| Compound | Space group | System | Method | Remark | Result |
|---|---|---|---|---|---|
| monoclinic FO$_{4}$PZr | C2/c | Pm on the Zr site (Pm$_{Zr}$) | r²SCAN with HSE06 band edges | further charges may be stable | number of unpaired spins in the 0 charge state (4f electrons not counted) 1; number of unpaired spins in the -1 charge state (4f electrons not counted) 0.00 |
| tetragonal NaO$_{2}$Pr | I4$_{1}$/amd | Mg on the Pr site (Mg$_{Pr}$) | r²SCAN with HSE06 band edges | further charges may be stable | number of unpaired spins in the +2 charge state (4f electrons not counted) 1; number of unpaired spins in the 0 charge state (4f electrons not counted) 1; number of unpaired spins in the -1 charge state (4f electrons not counted) 0.00 |
| Mg2B2O5 | P-1 | Pm on Mg's site, site 2i at 0.23 0.21 0.35 | r²SCAN with HSE06 band edges | - | number of unpaired spins in the +1 charge state (4f electrons not counted) 0.00; number of unpaired spins in the 0 charge state (4f electrons not counted) 1; number of unpaired spins in the -1 charge state (4f electrons not counted) 0.00; number of unpaired spins in the -3 charge state (4f electrons not counted) 0.00 |
| MgMoTeO6 | P21212 | Tm on Te's site | r²SCAN+rVV10 with HSE06 band edges | - | number of unpaired spins in the +1 charge state (4f electrons not counted) 0.00; number of unpaired spins in the 0 charge state (4f electrons not counted) 1; number of unpaired spins in the -1 charge state (4f electrons not counted) 0.00 |
| sulvanite-type Cu3TaS4 | P-43m | Tb on Cu's site | r²SCAN with HSE06 band edges | - | number of unpaired spins in the +2 charge state (4f electrons not counted) 0.00; number of unpaired spins in the +1 charge state (4f electrons not counted) 1; number of unpaired spins in the 0 charge state (4f electrons not counted) 0.00; number of unpaired spins in the -1 charge state (4f electrons not counted) 1 |